First-principles data

formula  space group  system  functional  mean atomic volume [A^3/atom]
SnWMoS$_{6}$  Cm  +2% axial strain in the [010] direction  rVV10  20.7
PdGeSe  Pca2$_{1}$  -  DFT (r2SCAN)  18.7